We ran rVV10 on rhombohedral CuSnS3 [R-3] ([0001] axis strained uniaxially by -2.25%) and found that its lowest optical phonon at the zone centre (negative if imaginary) is 55.03 cm⁻¹.

We ran HSE06+D3(BJ) on AsS2 [C2/m] and found that its lowest optical phonon at the zone centre (negative if imaginary) is -125.5 cm⁻¹.